r²SCAN gives Na2GaAs2 (C2/m, no. 12) a unit cell volume of 465.0 Å³, a number of formula units Z of 4 and a volume per atom of 23.25 Å³. GGA-PBEsol gives HfNb3CN2 (Imm2) a unit cell volume (14 atoms) of 171.6 Å³ and a volume per atom of 12.26 Å³.